Calculated properties

Formula & Symmetry & Method & Remark & Formation energy [eV atom⁻¹] & experiment \\
\hline
BaTi₂O₅ & C2/m, no. 12 & r2SCAN meta-GGA & - & -3.39 & - \\
fluorite CaF₂ & - & RPBE & - & -3.79 & formation enthalpy = -1220 kJ/mol (298 K) \\
In₂HfSe₃ & P2₁/m, no. 11 & rev-vdW-DF2 & - & -0.83 & - \\
delta-Pd2Al3 & P-3m1 & PET-OMat-S (machine-learned potential) & - & -0.78 & - \\
PtTiF4 & P-1 & r2SCAN+U & - & -2.92 & - \\
NaZn₂GaSe₄ & I-42m, no. 121 & r2SCAN+rVV10 & - & -0.86 & - \\
Ag₄PaF₁₀ & I4/m, no. 87 & r2SCAN meta-GGA & - & -2.36 & - \\
Li₄MnTiTa₃S₉ & R3m, no. 160 & r2SCAN+rVV10 & - & -1.44 & - \\
Er₂SiAt₂ & P-3m1, no. 164 & r2SCAN+rVV10 & - & -1.15 & - \\
SrAg₂Hg₆ & Immm, no. 71 & HSE06 hybrid DFT & - & -0.13 & - \\
PF₃ & P2₁3, no. 198 & r2SCAN+rVV10 & - & -2.50 & - \\
LiCaAlF6 & P-31c & r2SCAN+rVV10 & - & -3.90 & - \\
K₃La₂ScTe₆ & C2/m, no. 12 & r2SCAN+rVV10 & - & -1.64 & - \\
K4ZnPdS4 & Pccm & r2SCAN meta-GGA & - & -1.07 & - \\
MgSn₂Zn₃O₆ & P4mm, no. 99 & r2SCAN+rVV10 & - & -1.54 & - \\
SbSBr & P3m1 & SG4 & doubtful: it includes the strain energy of another functional's geometry & -0.41 & - \\
Ca₅Zn₄ & C2/m, no. 12 & r2SCAN meta-GGA & - & -0.20 & - \\
Ba3WN4 & Pnma & r2SCAN meta-GGA & - & -1.11 & - \\
Y₃CuO & Cmcm, no. 63 & r2SCAN meta-GGA & - & -1.35 & - \\
Er₂Ge₂O₇ & Fd-3m, no. 227 & HSE06 hybrid DFT & - & -2.74 & - \\
ZrNbC2 & P4/mmm & r2SCAN meta-GGA & - & -0.81 & - \\
Mn₇AuN₂ & P4/mmm, no. 123 & r2SCAN meta-GGA & - & -0.41 & - \\
Cd₃Hg₃S₂Se₄ & P3m1, no. 156 & r2SCAN+D3(BJ)-ATM & - & -0.50 & - \\
PtCrSbO₆ & P4₂nm, no. 102 & r2SCAN+U & - & -1.57 & - \\